LaScNi2Sn2 (P-3m1), (10-10) surface, 3.8 Å film | PBEsol+DMFT | electronic specific heat coefficient 23.058 mJ/(mol K²)
NiSbSe4 (C2/m), at 2 GPa | PBEsol+DMFT | electronic specific heat coefficient 11.922 mJ/(mol K²)
YMn3Ga9 (C2/m) | PBEsol+DMFT | electronic specific heat coefficient 61.76 mJ/(mol K²)
A15 trimolybdenum silicide (Mo3Si) (Pm-3n) | PBEsol+DMFT | electronic specific heat coefficient 4.964 mJ/(mol K²)
Nb3CN2 (I4/mmm) | PBEsol+DMFT | electronic specific heat coefficient 7.410 mJ/(mol K²)
NiPdIn4 (P4/mmm) | PBEsol+DMFT | electronic specific heat coefficient 6.630 mJ/(mol K²)
TaCo3 (I4/mmm), (100) surface, 3.6 Å film | PBEsol+DMFT | electronic specific heat coefficient 46.92 mJ/(mol K²)
Co6Sn5Al (Cmmm), on the lattice of Co6Ga5Al | PBEsol+DMFT | electronic specific heat coefficient 31.54 mJ/(mol K²)
MnTa2S6 (C2/m) | PBEsol+DMFT | electronic specific heat coefficient 24.201 mJ/(mol K²)
TaRh2Al (P4/mmm), on the lattice of WRh2Al | PBEsol+DMFT | electronic specific heat coefficient 4.372 mJ/(mol K²)
ruthenium monosilicide (RuSi) (P4/nmm), on the lattice of PtSi | PBEsol+DMFT | electronic specific heat coefficient 8.262 mJ/(mol K²)
BaNi3Zn2 (P6/mmm) | PBEsol+DMFT | electronic specific heat coefficient 6.594 mJ/(mol K²)
Ca2CoNi2 (C2/m) | PBEsol+DMFT (remark: not the ground state) | electronic specific heat coefficient 34.455 mJ/(mol K²)
ZrTiSb (P4/nmm) | PBEsol+DMFT | electronic specific heat coefficient 5.442 mJ/(mol K²)
NbCo5 (P-62m) | PBEsol+DMFT | electronic specific heat coefficient 45.588 mJ/(mol K²)
Ti2ZrNi4Si4 (Immm) | PBEsol+DMFT | electronic specific heat coefficient 3.85 mJ/(mol K²)
VRuCoPd (Pmmm) | PBEsol+DMFT | electronic specific heat coefficient 13.324 mJ/(mol K²)
Cu3Au-type PtNi3, +2% biaxial strain in the (110) plane, other dimensions held | PBEsol+DMFT | electronic specific heat coefficient 47.64 mJ/(mol K²)
MnBSn (P21/m) | PBEsol+DMFT | electronic specific heat coefficient 11.787 mJ/(mol K²)
CuClI (P-1), +1.5% uniaxial strain along [100] | PBEsol+DMFT | electronic specific heat coefficient 2.613 mJ/(mol K²)
infinite-layer SrCuO2 | PBEsol+DMFT | electronic specific heat coefficient 2.828 mJ/(mol K²)
Co2Ni3 (I4/mmm) | PBEsol+DMFT | electronic specific heat coefficient 115.40 mJ/(mol K²)
Zr2MoGe2 (P4/mbm), +2% biaxial strain in the (100) plane | PBEsol+DMFT | electronic specific heat coefficient 3.590 mJ/(mol K²)
CsCl-type VRu, at 8 GPa | PBEsol+DMFT | electronic specific heat coefficient 9.428 mJ/(mol K²)
CoNi2Pd (P4/mmm) | PBEsol+DMFT | electronic specific heat coefficient 100.80 mJ/(mol K²)
Ru2IrSi3 (P4/mmm) | PBEsol+DMFT | electronic specific heat coefficient 7.680 mJ/(mol K²)
SrNiSn3 (I4mm) | PBEsol+DMFT | electronic specific heat coefficient 4.305 mJ/(mol K²)
SrRuGa (P4/nmm), (101) surface, 3.8 Å film | PBEsol+DMFT | electronic specific heat coefficient 4.113 mJ/(mol K²)
MoCo2 (P63/mmc), (10-10) surface, 4.0 Å film | PBEsol+DMFT | electronic specific heat coefficient 24.582 mJ/(mol K²)
Cr8Co (I4/mmm), -1.2% uniaxial strain along [100] | PBEsol+DMFT | electronic specific heat coefficient 49.878 mJ/(mol K²)
CaFeC (P4/nmm) | PBEsol+DMFT | electronic specific heat coefficient 4.257 mJ/(mol K²)
TiTaSi (P4/nmm) | PBEsol+DMFT | electronic specific heat coefficient 4.680 mJ/(mol K²)